{"compound": "RuWV", "space_group": "P4/nmm", "system": "(100) facet, 6.1 Å thick film", "method": "PBEsol+DMFT", "largest screened d-shell local moment in the paramagnetic phase [Bohr magnetons]": 0.334, "maximum instantaneous local moment of a d shell [Bohr magnetons]": 1.900, "effective mass enhancement": 1.174}
{"compound": "MoZnCl6", "space_group": "R-3", "method": "PBEsol+DMFT", "largest screened d-shell local moment in the paramagnetic phase [Bohr magnetons]": 1.843, "maximum instantaneous local moment of a d shell [Bohr magnetons]": 2.288, "effective mass enhancement": 3.382}
{"compound": "Ni3S", "space_group": "Cmcm", "method": "PBEsol+DMFT", "largest screened d-shell local moment in the paramagnetic phase [Bohr magnetons]": 0.199, "maximum instantaneous local moment of a d shell [Bohr magnetons]": 0.999, "effective mass enhancement": 1.769}
{"compound": "Co2Pt3Mo3", "space_group": "Pmm2", "method": "PBEsol+DMFT", "largest screened d-shell local moment in the paramagnetic phase [Bohr magnetons]": 0.755, "maximum instantaneous local moment of a d shell [Bohr magnetons]": 1.776, "effective mass enhancement": 1.729}
{"compound": "SnSiCo6Ge4", "space_group": "P6/mmm", "method": "PBEsol+DMFT", "largest screened d-shell local moment in the paramagnetic phase [Bohr magnetons]": 0.090, "maximum instantaneous local moment of a d shell [Bohr magnetons]": 1.375, "effective mass enhancement": 1.260}
{"compound": "VGe", "space_group": "P213", "system": "lattice parameters set to RuGe values", "method": "PBEsol+DMFT", "largest screened d-shell local moment in the paramagnetic phase [Bohr magnetons]": 0.240, "maximum instantaneous local moment of a d shell [Bohr magnetons]": 1.916, "effective mass enhancement": 1.304}
{"compound": "Ni2TiSi6", "space_group": "P-3m1", "system": "-3% biaxial strain parallel to (0001)", "method": "PBEsol+DMFT", "largest screened d-shell local moment in the paramagnetic phase [Bohr magnetons]": 0.159, "maximum instantaneous local moment of a d shell [Bohr magnetons]": 1.652, "effective mass enhancement": 1.095}
{"compound": "Ni3Pd", "space_group": "R-3m", "system": "(10-10) facet, 3.7 Å thick film", "method": "PBEsol+DMFT", "largest screened d-shell local moment in the paramagnetic phase [Bohr magnetons]": 0.913, "maximum instantaneous local moment of a d shell [Bohr magnetons]": 1.070}